Computed values

Crystal; Symmetry; Theory; Result
Fe-Sn compound Fe3Sn; Pmmn; r2SCAN; "Bader volume averaged over Fe sites 12.6 Å^3; Bader volume averaged over Sn sites 18.9 Å^3"
La3O4Te; P4/mmm; r2SCAN; "Bader volume averaged over La sites 20.4 Å^3; Bader volume averaged over O sites 14.7 Å^3; Bader volume averaged over Te sites 49.2 Å^3"
Y-Mg-Ru compound YMg2Ru; Cmcm; r2SCAN; "Bader volume averaged over Y sites 18.6 Å^3; Bader volume averaged over Mg sites 10.1 Å^3; Bader volume averaged over Ru sites 46.4 Å^3"
La2Co2Cl (lanthanum cobalt chloride); P-6m2; r2SCAN; "Bader volume averaged over La sites 25.0 Å^3; Bader volume averaged over Co sites 19.0 Å^3; Bader volume averaged over Cl sites 30.8 Å^3"